At the DFT (r2SCAN) level, TiPt4Al (Cmmm) (+1% biaxial strain in the (001) plane) (remark: without LO-TO splitting) shows a highest optical phonon frequency at Γ of 362 cm^-1. At the strained cells' stresses (r2SCAN) level, AgAs₂ (silver arsenide) (Pca2₁) shows a longitudinal modulus C_L as entered in AMSET of 83 GPa.